| Crystal | Space group | Method | Result |
|---|---|---|---|
| monoclinic C3Cl3N3 | C2/c | rVV10 | cell volume V 599.6 Å³; number of formula units Z 4; volume per atom 16.66 Å³ |
| Y2AuIn | Fm-3m | GGA-PBE | cell volume V (Z = 4) 405.1 Å³; volume per atom 25.32 Å³ |
| hexagonal Hf4SbN3 | P6_3/mmc | r²SCAN | cell volume V (16 atoms) 224.3 Å³ |
| tetragonal Ti2Pt2GeSi | P-4m2 | TPSS | cell volume V 103.1 Å³; number of formula units Z 1 |
| hexagonal Ba2SrI6 | P-62m | GGA-PBEsol | cell volume V (Z = 1) 346.2 Å³; volume per atom 38.47 Å³ |
| tetragonal AuAgCu | I4mm | EAM (force field) | cell volume V 92.55 Å³; number of atoms in the cell 6 |
| orthorhombic CsAuZnTe2 | Cmme | optB88-vdW | cell volume V 709.8 Å³; number of formula units Z 4; volume per atom 35.49 Å³ |
| cubic LiCoNiGe | F-43m | PET-OMat-S (machine-learned potential) | cell volume V 178.7 Å³; number of formula units Z 4 |